Simulation summary

formula, space group, method, result
AcScO3, R-3c, r²SCAN+rVV10, unit cell volume (hexagonal axes) 411.9 Å³; number of atoms in the cell 30
rhombohedral CdMg2O3, "R3, #146", DFT (PBEsol), "cell volume (hexagonal axes, Z = 6) 477.6 Å³"
andradite garnet Ca3Fe2Si3O12, -, PBE+U, cell volume V 1814 Å³; number of formula units Z 8
monoclinic Ga4Al4P3As5, "Cm, #8", PBE0, volume of the unit cell 702.0 Å³; number of atoms in the cell 32
trigonal Ta2C, "P-31m, #162", r²SCAN+SOC, unit cell volume 123.9 Å³; number of formula units Z 3
monoclinic C5H3CoN8NaO2, "C2/c, #15", r²SCAN+rVV10, unit cell volume 1843 Å³; number of atoms in the cell 160
Ti6GaC4, Pmmn, DFT (r2SCAN), unit cell volume (Z = 4) 541.6 Å³
CsSb2S4, P-1, HSE06+D3, unit cell volume 369.9 Å³; number of formula units Z 2
orthorhombic SrPtIn2, "Cmcm, #63", DFT (r2SCAN), unit cell volume 393.0 Å³; number of formula units Z 4
GeRuTe, P21/c, DFT (r2SCAN), cell volume (Z = 4) 232.8 Å³
orthorhombic MgZnO2, "Pna2_1, #33", DFT (r2SCAN), unit cell volume 189.0 Å³; number of atoms in the cell 16
tetragonal Hf5Zn3, "P4/mmm, #123", MACE-MPA-0 (machine-learned potential), unit cell volume (Z = 1) 154.3 Å³
Ga2Al3Sb5, Cm, MACE-MPA-0 (machine-learned potential), conventional cell volume 597.4 Å³; number of atoms in the cell 20; volume per atom 29.87 Å³
rhombohedral MgGeN2, "R3m, #160", vdW-DF2, unit cell volume (hexagonal axes) 155.1 Å³; number of formula units Z 3
cubic Kr, "Im-3m, #229", DFT (LDA), cell volume V 77.18 Å³; number of atoms in the cell 2
rhombohedral GaF3, -, hybrid DFT (HSE06), volume of the unit cell (hexagonal axes) 294.0 Å³; number of atoms in the cell 24
hexagonal Hf3Co3Ge2Si, "P-6, #174", SevenNet-0 (machine-learned potential), volume of the conventional unit cell (Z = 1) 135.0 Å³
trigonal Li3Ni4Al2, "P-3m1, #164", DFT (r2SCAN), volume of the unit cell 103.2 Å³; number of formula units Z 1
orthorhombic CaAgSb, "Pnma, #62", DFT (r2SCAN), unit cell volume 299.4 Å³; number of formula units Z 4; volume per atom 24.95 Å³
cubic Ag2CuIn, "F-43m, #216", PET-MAD-S 1.6 (machine-learned potential), unit cell volume (16 atoms) 270.5 Å³; volume per atom 16.91 Å³
BiSc6Se5, C2/m, DFT (r2SCAN), unit-cell volume (24 atoms) 514.8 Å³
monoclinic Sr2ZnGeN, "P2_1/m, #11", DFT (r2SCAN), unit-cell volume (10 atoms) 232.7 Å³
trigonal Mg2Cd2S3Se, "P3m1, #156", hybrid DFT (HSE06), unit-cell volume (8 atoms) 199.5 Å³
Cu2VO5, Pnnm, r²SCAN+U, volume of the conventional unit cell (32 atoms) 420.2 Å³
orthorhombic HfGa3, "Fmmm, #69", DFT (r2SCAN), volume of the conventional unit cell 267.8 Å³; number of formula units Z 4; volume per atom 16.74 Å³
monoclinic AuAsS4, "C2/c, #15", DFT (PBEsol), cell volume 563.6 Å³; number of atoms in the cell 24; volume per atom 23.48 Å³
La2In3AgS8, Imm2, DFT (LDA), unit cell volume 690.0 Å³; number of formula units Z 2
rhombohedral TiSb2O6, "R3, #146", r²SCAN+rVV10, volume of the unit cell (hexagonal axes) 346.9 Å³; number of atoms in the cell 27
Si2Sb2Te, P21/m, r²SCAN+rVV10, volume of the conventional unit cell 590.6 Å³; number of formula units Z 4; volume per atom 29.53 Å³
Bi2Se3, P21/m, r²SCANh+SOC, unit cell volume (Z = 2) 320.5 Å³
trigonal La2YSc3O9, "P3m1, #156", DFT (r2SCAN), unit cell volume 198.5 Å³; number of formula units Z 1
Ti2GeO6, C222, rigid-ion Morse (force field), unit-cell volume 332.5 Å³; number of formula units Z 2